{"formula": "AgMg₂GaS₄", "sg": "I4̄2m, No. 121", "xc": "DFT-r2SCAN", "unit cell volume [Å³]": 353.0, "number of atoms in the cell": 16}
{"formula": "LaScSe3", "sg": "Cmcm", "xc": "DFT-r2SCAN", "unit cell volume [Å³]": 506.8, "number of formula units Z": 4}
{"formula": "MnZn₃Se₄", "sg": "P4̄2m, No. 111", "xc": "MACE-MPA-0 (machine-learned potential)", "unit cell volume (8 atoms) [Å³]": 193.2}
{"formula": "Ir₂B₃", "sg": "P6₃/mmc, No. 194", "xc": "DFT-r2SCAN", "unit cell volume [Å³]": 101.6, "number of atoms in the cell": 10}
{"formula": "Li₁₈Cd₁₁Sn₉AsHS₃₉", "sg": "P1, No. 1", "xc": "DFT-r2SCAN", "unit cell volume (Z = 1) [Å³]": 1817}
{"formula": "rock-salt NbC", "sg": "Fm-3m", "xc": "PW91", "unit cell volume [Å³]": 89.85, "number of formula units Z": 4}
{"formula": "Tl₂MnTe₂", "sg": "R3̄m, No. 166", "xc": "HSE06+D3", "unit cell volume (hexagonal axes) [Å³]": 440.9, "number of formula units Z": 3, "volume per atom [Å³]": 29.39}
{"formula": "α-Ga₂O₃", "sg": "R3̄c, No. 167", "xc": "DFT-PBE", "unit cell volume (hexagonal axes, Z = 6) [Å³]": 303.2, "volume per atom [Å³]": 10.11}
{"formula": "La₂PdS₅", "sg": "Pnma, No. 62", "xc": "r2SCAN+rVV10", "unit cell volume [Å³]": 697.3, "number of formula units Z": 4, "volume per atom [Å³]": 21.79}
{"formula": "UOCl4", "sg": "I4/m", "xc": "DFT-r2SCAN", "unit cell volume (Z = 2) [Å³]": 345.5}
{"formula": "PtPdNi₅", "sg": "Imm2, No. 44", "xc": "DFT-PBEsol", "unit cell volume [Å³]": 165.3, "number of atoms in the cell": 14}
{"formula": "rock-salt GeSe", "sg": "Fm3̄m, No. 225", "xc": "DFT-r2SCAN", "unit cell volume (8 atoms) [Å³]": 177.2}
{"formula": "(NH₄)₂V₃O₈", "sg": "P4bm, No. 100", "xc": "r2SCAN+U+rVV10", "unit cell volume (42 atoms) [Å³]": 428.0, "volume per atom [Å³]": 10.19}
{"formula": "BaAu₂SnSe₄", "sg": "I222, No. 23", "xc": "PET-OMat-S (machine-learned potential)", "unit cell volume (Z = 2) [Å³]": 489.4}
{"formula": "CuCl₂", "sg": "C2/m, No. 12", "xc": "DFT-PBE", "unit cell volume [Å³]": 168.1, "number of formula units Z": 2}
{"formula": "NaTaO₃", "sg": "R3c, No. 161", "xc": "MACE-MPA-0 (machine-learned potential)", "unit cell volume (hexagonal axes, 30 atoms) [Å³]": 367.6}
{"formula": "CsAgF₆", "sg": "R3̄, No. 148", "xc": "PET-MAD-S 1.6 (machine-learned potential)", "unit cell volume (hexagonal axes) [Å³]": 412.0, "number of formula units Z": 3}
{"formula": "Tl2NbOF5", "sg": "I4mm", "xc": "HSE06+D3", "unit cell volume (Z = 2) [Å³]": 376.0}
{"formula": "CuAg₈Zn₂", "sg": "C2/m, No. 12", "xc": "DFT-r2SCAN", "unit cell volume [Å³]": 356.2, "number of atoms in the cell": 22}
{"formula": "TiNbSnC", "sg": "P-6m2", "xc": "DFT (LDA)", "unit cell volume [Å³]": 118.0, "number of atoms in the cell": 8, "volume per atom [Å³]": 14.75}
{"formula": "Sr3Mn4Si2As2", "sg": "I4/mmm", "xc": "DFT-r2SCAN", "unit cell volume (Z = 2) [Å³]": 500.1, "volume per atom [Å³]": 22.73}
{"formula": "Ag₂CaCl₄", "sg": "C2/m, No. 12", "xc": "PET-OMAD-S (machine-learned potential)", "unit cell volume [Å³]": 349.9, "number of atoms in the cell": 14}
{"formula": "MgPb3S4", "sg": "C2/m", "xc": "DFT-HSE06", "unit cell volume (Z = 2) [Å³]": 390.7}
{"formula": "Fr₃K₂AgSb₂", "sg": "R3̄m, No. 166", "xc": "PET-MAD-S 1.6 (machine-learned potential)", "unit cell volume (hexagonal axes, 24 atoms) [Å³]": 1016, "volume per atom [Å³]": 42.33}